First-principles data

AgAlO2 (space group P63/mmc), O 1s core level | DFT-HSE06 | binding energy from the valence band top: 527.90 eV
BaSi2O5 (barium disilicate) (space group Pnma), P substitutional on Si | DD-RSH-CAM | transition level above valence band (+1/-1): 7.21 eV | transition level below conduction band (+1/-1): 1.94 eV
Au2ZnSb (space group C2/m) | DFT-r2SCAN | mean Bader basin volume (Au): 21.9 Å³ | mean Bader basin volume (Zn): 12.5 Å³ | mean Bader basin volume (Sb): 22.6 Å³
Sr2Pb2SmCu3O8 (space group P4/mmm) | DFT-r2SCAN | formation energy: -1.91 eV per atom
Ag2WS4 (space group P-42m) | r2SCAN+rVV10 | highest phonon frequency: 447 cm-1 | mean phonon frequency: 199 cm-1 | Debye temperature of the mean phonon frequency: 381 K | widest phonon gap: 127 cm-1 | zero point energy: 37.0 meV/atom | isochoric specific heat at 298 K: 0.298 J/(g K)
ZrTi2Ni2Pd2As4 (space group Pm) | DFT-r2SCAN | plasma frequency: 1.03 eV | rms Fermi velocity: 2.03 ×10⁵ m/s | resistivity times mean free path: 100 ×10⁻¹⁶ Ω m² | lowest plasma frequency: 0.88 eV | highest plasma frequency: 1.11 eV | resistivity times mean free path along best axis: 84.8 ×10⁻¹⁶ Ω m²
CdSc2S4 (space group Fd-3m), geometry optimized with r2SCAN | evGW0 | computed band gap: 2.70 eV [measured: band gap 2.3 eV (spinel)]
K2Cu2ThS4 (space group C2/m), absolute temperature 300 K | DFT-r2SCAN | median free path (heat carriers): 17 nm | median speed (heat carriers): 2.2 km/s | median lifetime (heat carriers): 7.5 ps
cubic spinel cobalt ferrite, absolute temperature 600 K | r2SCAN+U | median free path (heat carriers): 67 nm | median speed (heat carriers): 3.6 km/s | median lifetime (heat carriers): 17 ps
C9H5N (space group P-1), +1.5% biaxial strain in the (010) plane | r2SCAN+D3(BJ) (remark: doubtful: the cell may not be fully relaxed) | hole mass (harmonic mean over directions): 3.367 m_e
C18H18Br2N2O2 (space group P-1) | r2SCAN+rVV10 | mean Bader charge (C): 0.20 e | mean Bader charge (H): 0.10 e | mean Bader charge (O): -1.27 e | mean Bader charge (N): -1.34 e | mean Bader charge (Br): -0.10 e
AcCN2F (space group P21/m), (010) surface plane, 6.2 Å thick | r2SCAN+SOC (remark: doubtful: it includes the strain energy of another functional's geometry) | surface energy: 0.78 J/m²
SiTe2 (silicon ditelluride) (space group P21/c) | r2SCAN+rVV10 | highest phonon frequency: 414 cm-1 | highest longitudinal phonon frequency at gamma: 402 cm-1 | mean phonon frequency: 171 cm-1 | Debye temperature of the mean phonon frequency: 329 K | widest phonon gap: 137 cm-1 | zero point energy: 31.9 meV/atom
Fe3Ni4 (space group Immm) | DFT-r2SCAN | reflectance (450 nm): 59 % | reflectance (550 nm): 63 % | reflectance (633 nm): 62 % | reflectance (650 nm): 62 %
Y3InN2 (space group P63/mmc) | DFT-r2SCAN | unscreened plasma energy of free electrons: 3.90 eV | least unscreened plasma energy over polarisations: 1.15 eV | lowest plasmon: 12.71 eV | plasmonic quality −ε1/ε2 at 633 nm: 0.31 | sunlight absorbed by an opaque piece: 50 % | daylight through a 10 nm film: 48 %
wolframite-type gallium tantalate, Mg substitutional on Ga | r2SCAN with HSE06 band edges | emission width at 300 K (electron capture at charge 0): 0.71 eV